| Crystal | Symmetry | Method | Unit cell volume [Å³] | Number of formula units Z |
|---|---|---|---|---|
| tetragonal HfSiO$_{4}$ | I4$_{1}$md, no. 109 | PET-OMAD-S (machine-learned potential) | 242.8 | 4 |
| monoclinic PbSnSTe | Cm, no. 8 | r2SCAN+rVV10 | 469.7 | 4 |